Calculated properties

PBEsol+DMFT predicts that ZrMoZn4 [F-43m] has an electronic heat capacity coefficient of 6.018 mJ/(mol K²). PBEsol+DMFT gives the strontium cobalt germanide Sr$_{2}$Co$_{3}$Ge [R$\bar{3}$m, no. 166] an electronic heat capacity coefficient of 48.612 mJ/(mol K²).